Simulation summary

Q: What does r²SCAN give for Ca3 Er1 Li1 O5 (Cc)?
A: The ρ is 4.74 g/cm3 and the decomposition energy (negative if stable) is 32 meV per atom.

Q: What does r2SCAN+SOC give for Au1 Bi2 Cs3 Rb2 (R-3m)?
A: The spin splitting ΔE_VB is 0.00 meV, the α (VB spin splitting) is 0.00 eV Å, the CB spin splitting is 0.00 meV and the SOC-induced spin-splitting parameter α (conduction band) is 0.00 eV Å.

Q: What does HSE06+SOC give for n-type carriers in antiperovskite Sc₃InC?
A: The Seebeck coefficient S at T = 300 K and doping concentration 1e+18 cm⁻³ is -33 μV/K, the Seebeck coefficient S at T = 300 K and doping concentration 1e+19 cm⁻³ is -34 μV/K, the Seebeck coefficient S at T = 300 K and doping concentration 1e+20 cm⁻³ is -41 μV/K and the Seebeck coefficient S at T = 300 K and doping concentration 1e+21 cm⁻³ is -31 μV/K.

Q: What does r²SCAN give for PdAu3In2 (C2/m)?
A: The average Pd Bader charge is -0.62 e, the average Au Bader charge is -0.25 e and the average In Bader charge is 0.69 e.

Task: estimate the r2SCAN+rVV10 shifted to the HSE06 gap result for Br6 Mg1 Rb1 Tl1 (P312).
Answer: calculated energy difference ΔE (absorption onset minus band gap) 0.06 eV, direct absorption onset at α = 10 μm⁻¹ 3.06 eV, α_direct at λ = 589 nm 0.00 per μm and maximum theoretical PV efficiency for a 0.5-micrometer-thick absorber (direct absorption only) 7.7 %

Task: estimate the r²SCAN result for Ba6IrAg2Au (P21/c).
Answer: E_f -0.34 eV/atom

Task: estimate the r2SCAN+rVV10 with HSE06 band edges result for a tellurium-on-aluminum antisite defect (Te_Al) in Al2 Ba1 Te4 (P4/nbm) (2d position, fractional coordinates 0.75, 0.25, 0.5, optimal growth conditions for forming this defect).
Answer: defect formation energy of the -3 charge state for E_F at the valence band edge 7.48 eV

Task: estimate the r2SCAN+rVV10 result for TiN (001) in contact with HfSi₂ (101) (C49 structure).
Answer: work of separation 1.58 J/m2, work of adhesion (capped at twice the metal surface energy) 1.58 J/m2, wetting angle 97 ° and interfacial distance 2.33 Å

Task: estimate the r2SCAN shifted to the HSE06 gap result for Cs1 Ir1 O4 (I4₁/a).
Answer: calculated energy difference ΔE (absorption onset minus band gap) 0.06 eV, direct absorption onset at α = 10 μm⁻¹ 2.46 eV, α_direct at λ = 589 nm 0.00 per μm and maximum theoretical PV efficiency for a 0.5-micrometer-thick absorber (direct absorption only) 7.3 %

Q: What does r2SCAN+rVV10 give for As2 K2 Ni1 (Cmcm)?
A: The energy above the ground-state hull is 0.0 meV per atom, the E_coh is 3.10 eV/atom and the ρ is 3.71 g/cm3.

Task: estimate the r2SCAN+rVV10 with HSE06 band edges result for a rubidium-on-dysprosium antisite defect (Rb_Dy) in Dy1 Rb1 S2 (R-3m) (remark: further charges may be stable).
Answer: PL FWHM (300 K, electron capture, initial charge -1) 0.40 eV

Q: What does r²SCAN give for Fe5 Hf4 V1 (P4/mmm)?
A: The interband contribution to ε_2 at 3 eV is 19 and the interband contribution to ε_2 at 5 eV is 11.

Q: What does r²SCAN give for As2 Ba5 O12 S2 (Pm)?
A: The bandgap (r2SCAN, SOC not included) is 3.12 eV.

Task: estimate the r²SCAN result for As2 C2 Hf3 Ta1 (P3m1).
Answer: ε′(633 nm) 2.8 and imaginary part of the dielectric function at 633 nm 18

Q: What does r²SCAN give for interstitial Zn in Co3Pt5 (Cmmm) (remark: with one Co atom pushed out of its site, with the framework broken)?
A: The binding energy (BE) of one additional Zn atom is -1.54 eV.

Q: What does MACE-MPA-0 (machine-learned potential) give for Ge7Si (P-4m2) (-0.8% biaxial strain in the (001) plane)?
A: The atomic volume is 22.7 Å³ per atom.

Q: What does r2SCAN+D3(BJ) give for Cd1 P1 Se1 Te2 (C2/m)?
A: The hole eff. mass (directional harmonic avg.) is 0.571 m₀.

Task: estimate the HSE06+SOC result for holes in B2 K1 O6 Ta1 (Pmn2₁).
Answer: Seebeck coefficient S at T = 600 K and doping concentration 1e+18 cm⁻³ 767 μV/K, Seebeck coefficient S at T = 600 K and doping concentration 1e+19 cm⁻³ 568 μV/K, Seebeck coefficient S at T = 600 K and doping concentration 1e+20 cm⁻³ 370 μV/K and Seebeck coefficient S at T = 600 K and doping concentration 1e+21 cm⁻³ 170 μV/K

Q: What does r²SCAN give for ThNBr (P4/nmm) (-1.5% biaxial strain in the (001) plane)?
A: The relative change in the (001) interplanar spacing is 4.585 %.

Task: estimate the r2SCAN+rVV10 with HSE06 band edges result for Mg₄Ta₂O₉ (0001) on CdTe (111)A, fit 2.
Answer: valence band offset (film relative to the substrate) -3.26 eV and conduction band offset (film relative to the substrate) 1.34 eV

Task: estimate the r²SCAN result for As3 Sc1 Sr1 Zr1 (P2₁/m).
Answer: atomic volume 23.5 Å³ per atom

Q: What does r²SCAN give for Ti4AlCO2 (P63/mmc)?
A: The electric field gradient (EFG) V_zz at aluminum nuclei is -3.90 ×10²¹ V/m², the (V_xx − V_yy)/V_zz at the Al site is 0.00, the absolute value of eQV_zz/h at the aluminum nucleus is 13.8 MHz, the highest-frequency Al NQR line is 4.15 MHz, the electric field gradient (EFG) V_zz at carbon nuclei is 0.28 ×10²¹ V/m² and the (V_xx − V_yy)/V_zz at the C site is 0.00.

Q: What does rVV10 give for Zr2PtS2Se4 (P3m1)?
A: The wavenumber of the lowest-lying optical phonon at the Brillouin zone centre (negative if imaginary) is 24.11 1/cm.

Task: estimate the r²SCAN result for Ag1 Al1 Zn1 (P-3m1).
Answer: E_f 0.00 eV/atom

Q: What does r²SCAN give for a (010)-oriented Ba3 Ga4 O9 surface (P-1) (top layer O, then 2 Ga, from the bulk band edges)?
A: The conduction band minimum below the vacuum level is 2.43 eV.

Task: estimate the r²SCAN result for Au1 O8 Tm1 W2 (P2/c).
Answer: ρ 9.30 g/cm3 and decomposition energy (negative if stable) 119 meV per atom

Q: What does r²SCAN give for B2 Pb2 S5 (P4₁2₁2)?
A: The ratio of bulk to shear moduli (K/G) is 2.17, the longitudinal sound velocity v_L is 3.54 km s⁻¹, the transverse sound velocity is 1.89 km s⁻¹, the average sound velocity is 2.11 km s⁻¹, the θ_D is 230 K and the minimal lattice thermal conductivity (k_min) is 0.54 W/m·K.

Q: What does r2SCAN+SOC give for holes in Hg4Se3S (Pmn21) (remark: The undoped crystal's own electrons and holes change the coefficient by 10 μV/K or more up to 10¹⁹ per cm³ at 300 K, up to 10²⁰ at 600 K and up to 10²⁰ at 900 K, and the second set's often at heavier doping and lower temperature too. Those values, of which some even have their sign reversed, hang on the gap, and on giving electrons and holes the same relaxation time. r2SCAN usually makes a gap too narrow. HSE06 gives these bands a gap of 0.01 eV)?
A: The (PF/τ)_max (300 K) is 6.7 ×10¹⁰ W/(m K² s), the (PF/τ)_max (600 K) is 21 ×10¹⁰ W/(m K² s) and the (PF/τ)_max (900 K) is 34 ×10¹⁰ W/(m K² s).

Task: estimate the HSE06+D3 result for C₂₆H₁₀F₂N₄S₂ (P-1) (pressurized to 4 GPa).
Answer: calculated band-gap energy 0.90 eV

Q: What does G0W0@r2SCAN give for Hf2 K1 O12 V3 (R-3c)?
A: The calculated direct–fundamental quasiparticle gap difference (G₀W₀, electron–hole interaction neglected) is 0.17 eV.

Task: estimate the r²SCAN result for As2 Co2 Th1 (P4/nmm).
Answer: average Th Bader charge 1.82 e, average Co Bader charge -0.19 e and average As Bader charge -0.71 e

Q: What does r²SCAN give for B1 Ga1 Mn1 (Cmmm)?
A: The E_f is -0.23 eV/atom.